Simulation summary

At the DFT (r2SCAN) level, orthorhombic Sc₃Si (space group Cmcm) shows a unit cell volume of 350.6 Å³ and a number of formula units Z of 4.
According to PET-OMat-S (machine-learned potential), rhombohedral CoCrF₆ (space group R3̄) (remark: not the ground state) has a volume of the conventional unit cell (hexagonal axes) of 303.1 Å³ and a number of atoms in the cell of 24.
According to MACE-MPA-0 (machine-learned potential), Sn4Cd4S4Te3Se (space group Fmm2) has a conventional cell volume of 1698 Å³ and a number of atoms in the cell of 64.
At the DFT (LDA) level, orthorhombic Ga₂AlN₃ (space group Immm) shows a volume of the unit cell of 106.7 Å³ and a number of formula units Z of 2.
According to BLYP, orthorhombic LaAuCu₂ (space group Cmcm) has a volume of the unit cell of 331.0 Å³ and a number of formula units Z of 4.
According to DFT-PBEsol, orthorhombic NbMoW₂ (space group Imm2) has a unit cell volume of 255.6 Å³ and a number of atoms in the cell of 16.
At the PBE+D3(BJ) level, Ti2CO2 (space group I-4m2) shows a unit cell volume (Z = 2) of 125.5 Å³.
At the DFT (LDA) level, orthorhombic Tl₂ICl (space group Amm2) shows a unit cell volume of 252.5 Å³ and a number of formula units Z of 2.
At the PET-OMAD-S (machine-learned potential) level, antifluorite potassium telluride shows a unit cell volume (12 atoms) of 530.0 Å³ and a volume per atom of 44.17 Å³.
According to DFT (r2SCAN), ZnSiN2 (space group R-3m) has a volume of the unit cell (hexagonal axes) of 102.4 Å³ and a number of atoms in the cell of 12.
According to MACE-MPA-0 (machine-learned potential), trigonal mercuric selenide (space group P3₂21) has a unit cell volume of 175.3 Å³, a number of formula units Z of 3 and a volume per atom of 29.21 Å³.
At the r²SCAN+rVV10 level, monoclinic ZrSbSe (space group C2/m) shows a unit cell volume of 275.2 Å³ and a number of formula units Z of 4.
According to DFT (r2SCAN), orthorhombic Ca₂Au₃Ga (space group Fmmm) has a volume of the unit cell (Z = 8) of 1061 Å³.
At the SevenNet-0 (machine-learned potential) level, tetragonal RuSn₂ (space group I4/mcm) shows a volume of the unit cell (Z = 4) of 242.6 Å³.
At the r²SCAN+D4 level, monoclinic V₂Mo₃Te₁₀ (space group C2/m) shows a conventional cell volume of 773.7 Å³ and a number of atoms in the cell of 30.
At the DFT (r2SCAN) level, tetragonal CeRu₂Ge₂ (space group I4/mmm) shows a unit cell volume (10 atoms) of 182.5 Å³.
At the GFN1-xTB (tight binding) level, orthorhombic Nb₂WMoSe₈ (space group Imm2) shows a unit-cell volume of 444.6 Å³, a number of formula units Z of 2 and a volume per atom of 18.52 Å³.
At the DFT-PBE level, trigonal ordered Mo₀.₅W₀.₅N (space group P3m1) shows a unit-cell volume (16 atoms) of 162.2 Å³ and a volume per atom of 10.14 Å³.
According to hybrid DFT (HSE06), InGa3AlP5 (space group R3m) has a volume of the conventional unit cell (hexagonal axes, 30 atoms) of 643.5 Å³.
According to MACE-MPA-0 (machine-learned potential), monoclinic In₂Ga₂SbBi₃ (space group Pm) has a unit cell volume of 238.1 Å³, a number of formula units Z of 1 and a volume per atom of 29.76 Å³.
At the DFT (r2SCAN) level, tetragonal BaTa₅Ni₃ (space group P4/nmm) shows a unit cell volume of 337.0 Å³ and a number of formula units Z of 2.
According to DFT (r2SCAN), tetragonal ordered Zr₀.₅Ti₀.₅NbN₂ (space group I4̄m2) has a unit cell volume (16 atoms) of 172.6 Å³ and a volume per atom of 10.79 Å³.
According to DFT (r2SCAN), Ca3WO6 (space group P21/c) has a volume of the unit cell of 256.8 Å³ and a number of atoms in the cell of 20.
According to DFT-PBEsol, monoclinic Cd₄SSe₃ (space group Cm) has a unit cell volume of 437.7 Å³ and a number of formula units Z of 2.